DFT results

Holes in AuCdSb (space group F-43m) was studied in r²SCAN + spin-orbit coupling (remark: The undoped crystal's own electrons and holes change the coefficient by 10 μV/K or more up to 10²¹ per cm³ at 300 K, up to 10²¹ at 600 K and up to 10²¹ at 900 K, and the second set's often at heavier doping and lower temperature too. Those values hang on the overlap, and on giving electrons and holes the same relaxation time. r2SCAN can close a real gap. HSE06 gives these bands no gap), where its Seebeck coefficient at 900 K (doping 1e+18 per cm³) equals 2 μV/K, its Seebeck coefficient at 900 K (doping 1e+19 per cm³) equals 2 μV/K, its Seebeck coefficient at 900 K (doping 1e+20 per cm³) equals 2 μV/K and its Seebeck coefficient at 900 K (doping 1e+21 per cm³) equals 6 μV/K.

Within r²SCAN + spin-orbit coupling, hole transport in tetragonal Ag6TaVS8 (space group P-4m2, No. 115) (remark: The undoped crystal's own electrons and holes change the coefficient by 10 μV/K or more up to 10¹⁸ per cm³ at 900 K, and the second set's often at heavier doping and lower temperature too. Those values hang on the gap, and on giving electrons and holes the same relaxation time. r2SCAN usually makes a gap too narrow. HSE06 gives these bands a gap of 1.84 eV) is found to have a Seebeck coefficient at 900 K (doping 1e+18 per cm³) of 587 μV/K, a Seebeck coefficient at 900 K (doping 1e+19 per cm³) of 527 μV/K, a Seebeck coefficient at 900 K (doping 1e+20 per cm³) of 336 μV/K and a Seebeck coefficient at 900 K (doping 1e+21 per cm³) of 147 μV/K.

Within r²SCAN + spin-orbit coupling, free carriers (electrons) in trigonal ordered MoTe1.5Se0.5 (space group P3m1, No. 156) (remark: The undoped crystal's own electrons and holes change the coefficient by 10 μV/K or more up to 10¹⁸ per cm³ at 600 K and up to 10¹⁹ at 900 K, and the second set's often at heavier doping and lower temperature too. Those values hang on the gap, and on giving electrons and holes the same relaxation time. r2SCAN usually makes a gap too narrow. HSE06 gives these bands a gap of 0.95 eV) is found to have a Seebeck coefficient at 900 K (doping 1e+18 per cm³) of -166 μV/K, a Seebeck coefficient at 900 K (doping 1e+19 per cm³) of -384 μV/K, a Seebeck coefficient at 900 K (doping 1e+20 per cm³) of -324 μV/K and a Seebeck coefficient at 900 K (doping 1e+21 per cm³) of -143 μV/K.

Within r²SCAN + spin-orbit coupling, hole transport in monoclinic As2P (space group C2/m, No. 12) (remark: The undoped crystal's own electrons and holes change the coefficient by 10 μV/K or more up to 10¹⁸ per cm³ at 900 K, and the second set's often at heavier doping and lower temperature too. Those values hang on the gap, and on giving electrons and holes the same relaxation time. r2SCAN usually makes a gap too narrow. HSE06 gives these bands a gap of 1.47 eV) is found to have a Seebeck coefficient at 900 K (doping 1e+18 per cm³) of 643 μV/K, a Seebeck coefficient at 900 K (doping 1e+19 per cm³) of 489 μV/K, a Seebeck coefficient at 900 K (doping 1e+20 per cm³) of 294 μV/K and a Seebeck coefficient at 900 K (doping 1e+21 per cm³) of 121 μV/K.

Holes in AgCuAl2O4 (space group P-6m2) was studied in r²SCAN + spin-orbit coupling (remark: The undoped crystal's own electrons and holes change the coefficient by 10 μV/K or more up to 10¹⁸ per cm³ at 900 K, and the second set's often at heavier doping and lower temperature too. Those values hang on the gap, and on giving electrons and holes the same relaxation time. r2SCAN usually makes a gap too narrow. HSE06 gives these bands a gap of 2.34 eV), where its Seebeck coefficient at 900 K (doping 1e+18 per cm³) equals 687 μV/K, its Seebeck coefficient at 900 K (doping 1e+19 per cm³) equals 647 μV/K, its Seebeck coefficient at 900 K (doping 1e+20 per cm³) equals 450 μV/K and its Seebeck coefficient at 900 K (doping 1e+21 per cm³) equals 247 μV/K.

Within r²SCAN + spin-orbit coupling, free carriers (electrons) in tetragonal SmTe2 (samarium ditelluride) (space group P4/nmm, No. 129) (remark: The undoped crystal's own electrons and holes change the coefficient by 10 μV/K or more up to 10²⁰ per cm³ at 300 K, up to 10²¹ at 600 K and up to 10²¹ at 900 K, and the second set's often at heavier doping and lower temperature too. Those values, of which some even have their sign reversed, hang on the overlap, and on giving electrons and holes the same relaxation time. r2SCAN can close a real gap) is found to have a Seebeck coefficient at 900 K (doping 1e+18 per cm³) of 2 μV/K, a Seebeck coefficient at 900 K (doping 1e+19 per cm³) of 2 μV/K, a Seebeck coefficient at 900 K (doping 1e+20 per cm³) of 2 μV/K and a Seebeck coefficient at 900 K (doping 1e+21 per cm³) of 1 μV/K.

Hole transport in rhombohedral NdZnPO (space group R-3m, No. 166) was studied in r²SCAN + spin-orbit coupling, where its Seebeck coefficient at 900 K (doping 1e+18 per cm³) equals 639 μV/K, its Seebeck coefficient at 900 K (doping 1e+19 per cm³) equals 442 μV/K, its Seebeck coefficient at 900 K (doping 1e+20 per cm³) equals 246 μV/K and its Seebeck coefficient at 900 K (doping 1e+21 per cm³) equals 65 μV/K.

Free carriers (electrons) in orthorhombic BaAl4O7 (space group Pnma, No. 62) was studied in r²SCAN + spin-orbit coupling, where its Seebeck coefficient at 900 K (doping 1e+18 per cm³) equals -528 μV/K, its Seebeck coefficient at 900 K (doping 1e+19 per cm³) equals -332 μV/K and its Seebeck coefficient at 900 K (doping 1e+20 per cm³) equals -151 μV/K.

Within r²SCAN + spin-orbit coupling, hole transport in monoclinic Ta2NiSe7 (space group C2/m, No. 12) (remark: The undoped crystal's own electrons and holes change the coefficient by 10 μV/K or more up to 10²⁰ per cm³ at 300 K, up to 10²¹ at 600 K and up to 10²¹ at 900 K, and the second set's often at heavier doping and lower temperature too. Those values, of which some even have their sign reversed, hang on the overlap, and on giving electrons and holes the same relaxation time. r2SCAN can close a real gap. HSE06 gives these bands no gap) is found to have a Seebeck coefficient at 900 K (doping 1e+18 per cm³) of 5 μV/K, a Seebeck coefficient at 900 K (doping 1e+19 per cm³) of 6 μV/K, a Seebeck coefficient at 900 K (doping 1e+20 per cm³) of 11 μV/K and a Seebeck coefficient at 900 K (doping 1e+21 per cm³) of 48 μV/K.

Within r²SCAN + spin-orbit coupling, free carriers (electrons) in Ruddlesden–Popper Na2La2Ti3O10 is found to have a Seebeck coefficient at 900 K (doping 1e+18 per cm³) of -571 μV/K, a Seebeck coefficient at 900 K (doping 1e+19 per cm³) of -372 μV/K, a Seebeck coefficient at 900 K (doping 1e+20 per cm³) of -178 μV/K and a Seebeck coefficient at 900 K (doping 1e+21 per cm³) of -72 μV/K.

Electrons in TaRuSb (space group F-43m) was studied in HSE06 + spin-orbit coupling, where its Seebeck coefficient at 900 K (doping 1e+18 per cm³) equals -608 μV/K, its Seebeck coefficient at 900 K (doping 1e+19 per cm³) equals -414 μV/K, its Seebeck coefficient at 900 K (doping 1e+20 per cm³) equals -228 μV/K and its Seebeck coefficient at 900 K (doping 1e+21 per cm³) equals -112 μV/K.

Hole transport in trigonal SrMg5Sb4 (space group P-3m1, No. 164) was studied in r²SCAN + spin-orbit coupling (remark: The undoped crystal's own electrons and holes change the coefficient by 10 μV/K or more up to 10¹⁸ per cm³ at 600 K and up to 10¹⁹ at 900 K, and the second set's often at heavier doping and lower temperature too. Those values hang on the gap, and on giving electrons and holes the same relaxation time. r2SCAN usually makes a gap too narrow. HSE06 gives these bands a gap of 0.71 eV), where its Seebeck coefficient at 900 K (doping 1e+19 per cm³) equals 332 μV/K, its Seebeck coefficient at 900 K (doping 1e+20 per cm³) equals 184 μV/K and its Seebeck coefficient at 900 K (doping 1e+21 per cm³) equals 68 μV/K.